Computed values

Task: estimate the GGA-PBEsol result for CaTiN2 [Pmmn].
Answer: conventional cell volume (8 atoms) 104.7 Å³

Q: What does RPBE give for AlGaN2 [P3m1]?
A: The unit cell volume is 45.56 Å³ and the number of formula units Z is 1.

Q: What does r²SCAN+rVV10 give for BiAg2GeO5 [P21/c]?
A: The volume of the unit cell (36 atoms) is 589.7 Å³ and the volume per atom is 16.38 Å³.

Q: What does PBE0 give for In3Ru [P42/mnm]?
A: The conventional cell volume (Z = 4) is 356.6 Å³.

Task: estimate the GGA-PBEsol result for Ge2ZrTiO6 [R3m].
Answer: unit-cell volume (hexagonal axes) 391.8 Å³ and number of formula units Z 3

Q: What does rVV10 give for Hf3STe5 [P3m1]?
A: The unit cell volume is 269.0 Å³ and the number of formula units Z is 1.

Q: What does MACE-MPA-0 (machine-learned potential) give for Ni2AgMo [I-4m2]?
A: The unit cell volume (Z = 2) is 109.5 Å³.

Q: What does r²SCAN+rVV10 give for PdCdF6 [R-3]?
A: The cell volume V (hexagonal axes) is 312.7 Å³ and the number of formula units Z is 3.

Task: estimate the r²SCAN+U result for Cr2Te4O11 [P21/c].
Answer: cell volume V 514.8 Å³, number of formula units Z 2 and volume per atom 15.14 Å³

Task: estimate the PET-OMat-S (machine-learned potential) result for Fe3Co7 [P3m1].
Answer: cell volume 107.8 Å³ and number of formula units Z 1

Q: What does r²SCAN give for InAu8Pd2 [C2/m]?
A: The unit cell volume is 380.2 Å³ and the number of formula units Z is 2.

Task: estimate the r²SCAN result for MnRu2Sb [P4/mmm].
Answer: volume of the unit cell (4 atoms) 60.24 Å³

Q: What does HSE give for AlCdAuTe3 [Cm]?
A: The unit cell volume is 380.6 Å³, the number of formula units Z is 2 and the volume per atom is 31.71 Å³.

Q: What does r²SCAN give for Rb2NaAgTiSe4 [C222]?
A: The unit-cell volume is 569.6 Å³ and the number of atoms in the cell is 18.

Q: What does GGA-PBEsol give for Al3As2Sb [C2221]?
A: The cell volume V is 597.6 Å³ and the number of atoms in the cell is 24.

Q: What does PET-OMat-S (machine-learned potential) give for Zn3Rh6NbHf2 [Immm]?
A: The unit-cell volume is 367.6 Å³, the number of formula units Z is 2 and the volume per atom is 15.32 Å³.